Calculated properties

Formula & Space group & Case & Method & Result \\
\hline
monoclinic AlNbO4 & C2/m & - & r²SCAN & gap slope with pressure 5.3 meV/GPa; calculated gap slope with log volume -1.02 eV; calculated least direct gap slope with log volume -1.79 eV; hydrostatic bulk modulus 193 GPa \\
Li2BeSiS4 & I-4, no. 82 & - & r²SCAN & bulk modulus 54 GPa \\
YBi2O4Cl & P4/mmm, no. 123 & n-type conduction & r2SCAN+SOC & Seebeck coefficient at 600 K (doping 1e+18 per cm³) -442 μV/K; Seebeck coefficient at 600 K (doping 1e+19 per cm³) -249 μV/K; Seebeck coefficient at 600 K (doping 1e+20 per cm³) -92 μV/K \\
intermetallic Y3Ga & Immm, no. 71 & - & r²SCAN & unscreened plasma energy of free electrons 3.09 eV; least unscreened plasma energy over polarisations 2.64 eV; lowest plasmon 12.95 eV; sunlight absorbed by an opaque piece 44 %; daylight through a 10 nm film 24 %; width of hyperbolic range 0.00 eV \\